Calculated properties

formula	space group	system	functional	remark	result
Sr-Ir-In-Ga compound Sr2Ir4InGa3	P-4m2, #115	-	DFT-r2SCAN	-	DOS(E_F) 0.38 per eV per atom
RhNi2Sn	P4/mmm	-	DFT-HSE06	-	calculated band-gap energy 0.00 eV
U-Au-Sn compound UAuSn	P63/mmc, #194	-	DFT-r2SCAN	-	U 6d PDOS per atom integrated over occupied states 2.5; DOS-weighted average of E − E_F over occupied U 6d states -2.84 eV; U 5f PDOS per atom integrated over occupied states 3.0; DOS-weighted average of E − E_F over occupied U 5f states -0.67 eV; Au 5d PDOS per atom integrated over occupied states 9.5; DOS-weighted average of E − E_F over occupied Au 5d states -5.15 eV
vertical PtTeS/ZrSe2 heterostructure of monolayers	-	-	HSE06 with r2SCAN's spin-orbit shift	-	calculated bandgap of the bottom layer 1.08 eV; calculated bandgap of the top layer 1.23 eV
lithium iron oxide (LiFeO3)	R-3, #148	neutral Li-site vacancy, 40-atom cell	PBEsol+DMFT	-	largest long-lived d-shell local moment in the paramagnetic state 2.766 μ_B; highest instantaneous on-site magnetic moment of the d electrons 3.050 μ_B
Sr3C14O3	P-1	-	r2SCAN+rVV10	-	interlayer slip barrier per unit area 0.64 meV Å⁻²; sliding energy barrier (higher value if there are two interlayer gaps) 0.64 meV Å⁻²
pyrochlore iridate Lu2Ir2O7	-	-	DFT-r2SCAN	-	calculated energy gap including spin-orbit interaction 0.00 eV
B2 TiOs	-	electron carriers	HSE06+SOC	-	600 K Seebeck coefficient when doped to 1e+18 carriers per cubic centimeter -1 μV/K; 600 K Seebeck coefficient when doped to 1e+19 carriers per cubic centimeter -1 μV/K; 600 K Seebeck coefficient when doped to 1e+20 carriers per cubic centimeter -1 μV/K; 600 K Seebeck coefficient when doped to 1e+21 carriers per cubic centimeter -2 μV/K
Y-Ag compound Y2Ag7	Cmcm, #63	-	DFT-r2SCAN	-	Y 4d partial density of states at the Fermi level per eV per Y atom 1.42; Ag 4d partial density of states at the Fermi level per eV per Ag atom 0.071
Ca6Sn2O	Fm-3m	-	DFT-r2SCAN	-	minimum calcium–oxygen bond distance d_min 2.40 Å; minimum calcium–tin bond distance d_min 3.48 Å
CdGa4Sb4S	Cm	-	r2SCAN+rVV10	-	crystallographic density D_x 5.45 g/cm3; energy above the convex hull of competing phases 28 meV/atom; crystal binding energy relative to isolated atoms 3.07 eV per atom
Sr4SnSbO	Cmcm, #63	-	r2SCAN+rVV10	-	DOS at the Fermi level (SOC included) 0.49 per eV per atom
V-Rh-Ir compound VRhIr2	Amm2, #38	-	DFT-r2SCAN	-	V 3d partial density of states at the Fermi level per eV per V atom 0.31; Rh 4d partial density of states at the Fermi level per eV per Rh atom 0.42; Ir 5d partial density of states at the Fermi level per eV per Ir atom 0.36
Hf2Co3Ni	R-3m	-	DFT-r2SCAN	-	ratio of absorption cross-section to particle volume for a small sphere suspended in water at wavelengths of 400 to 700 nm 12 μm²/μm³; ratio of absorption cross-section to particle volume for a small sphere suspended in water at wavelengths of 700 to 1350 nm 3.4 μm²/μm³
Pb5Se4Te	Immm, #71	-	SCAN+rVV10	doubtful: it includes the strain energy of another functional's geometry	E_f -0.51 eV per atom
RbCu2PuBr6	R-3	-	r2SCAN+rVV10	-	modulus of the Pu atomic spin moment with SO coupling 4.67 μ_B
film of CuAlTe2(110) [I-42d] on MoSe2(0001) [P63/mmc]	-	-	r2SCAN+rVV10 with HSE06 band edges	-	valence-band offset (film minus the substrate) -0.02 eV; conduction-band offset (film minus the substrate) 0.69 eV
corundum-type Mg4Nb2O9	-	Mg self-interstitial, in the growth that favours it most	r2SCAN with HSE06 band edges	further charges may be stable	formation energy in the +2 charge state with the Fermi level at the valence band maximum -5.86 eV; formation energy in the +1 charge state with the Fermi level at the valence band maximum -1.65 eV; formation energy in the 0 charge state with the Fermi level at the valence band maximum 2.74 eV
HoTe(100) [Fm-3m]/W(110) [Im-3m] interface	-	-	r2SCAN+rVV10	-	work of separation W_sep 2.41 J/m^2; d_min (film–substrate) 2.73 Å; V_CPD -1.73 eV
Cr-Pd-Ag-Au compound Cr2Pd4AgAu	I4/mmm, #139	-	DFT-PBEsol	-	E_f 0.00 eV per atom
La-Ru-Ga compound LaRu2Ga3	P6/mmm, #191	-	DFT-PBEsol	-	basal-plane ρλ 19.78 10⁻¹⁶ Ω m²; bulk resistivity × MFP, c direction 8.332 10⁻¹⁶ Ω m²; ν (Hill average) 0.329; v_L (polycrystal) 4.811 km s⁻¹; polycrystalline shear wave velocity 2.430 km s⁻¹; Debye temperature Θ_D from the average sound velocity 312.5 K
bismuth magnesium sulfide (Bi2MgS4)	C2/m, #12	(31-2) surface plane, S termination above Bi, from the bulk band edges	DFT-r2SCAN	-	surface ionization energy 5.37 eV
La3Mg3Ir2Pd	P-62m	-	DFT-r2SCAN	-	DOS at the Fermi level (SOC included) 0.58 per eV per atom
D022 vanadium trialuminide	-	-	DFT-r2SCAN	-	reflectance at 450 nm 57 %; reflectance at 550 nm 59 %; reflectance at 633 nm 53 %; reflectance at 650 nm 53 %